formula & symmetry & functional & elastic constant C$_{44}$ [GPa] & ν$_{H}$ & aggregate compressional wave velocity V$_{P}$ [km s⁻¹] & shear sound speed (polycrystalline) [km s⁻¹] & θ$_{D}$^el [K] \\
\hline
MgZrPd$_{2}$ & No. 225 & PBEsol & 53.48 & 0.366 & 4.841 & 2.224 & 290.4 \\
RbLuO$_{2}$ & No. 194 & MACE-MPA-0 (machine-learned potential) & 33.14 & 0.247 & 4.536 & 2.630 & 340.9 \\
Sc$_{3}$Ru$_{2}$Zn & No. 123 & PET-OMat-S (machine-learned potential) & 44.58 & 0.304 & 5.061 & 2.685 & 344.2 \\